Pb3Pu [Pm-3m]; Meep, on r2SCAN; 365 nm extinction ratio as a wire-grid polarizer 26.4 dB; wire-grid transmittance T at λ = 365 nm 70 %
WNiB [P-62m]; Meep, on r2SCAN; 365 nm extinction ratio as a wire-grid polarizer 39.2 dB; wire-grid transmittance T at λ = 365 nm 64 %
Sc4SiTe3 [R-3m]; Meep, on r2SCAN; 365 nm extinction ratio as a wire-grid polarizer 20.5 dB; wire-grid transmittance T at λ = 365 nm 68 %
HgAgPm2 [Fm-3m]; Meep, on r2SCAN+rVV10; 365 nm extinction ratio as a wire-grid polarizer 24.3 dB; wire-grid transmittance T at λ = 365 nm 65 %